Computed values

Within r²SCAN, MnFeGe (P-3m1, no. 164) is found to have a mean net atomic charge of Mn from Bader analysis of 0.56 e, a mean net atomic charge of Fe from Bader analysis of -0.03 e and a mean net atomic charge of Ge from Bader analysis of -0.52 e.
GeP3 (R-3m) was studied in r²SCAN, where its mean net atomic charge of Ge from Bader analysis equals 0.59 e and its mean net atomic charge of P from Bader analysis equals -0.20 e.
Within r²SCAN, MgGaAlGe (Pm, no. 6) is found to have a mean net atomic charge of Mg from Bader analysis of 1.57 e, a mean net atomic charge of Ga from Bader analysis of -0.88 e, a mean net atomic charge of Al from Bader analysis of 0.82 e and a mean net atomic charge of Ge from Bader analysis of -1.51 e.
La2Ru2In (Immm, no. 71) was studied in r²SCAN, where its mean net atomic charge of La from Bader analysis equals 1.29 e, its mean net atomic charge of Ru from Bader analysis equals -1.16 e and its mean net atomic charge of In from Bader analysis equals -0.27 e.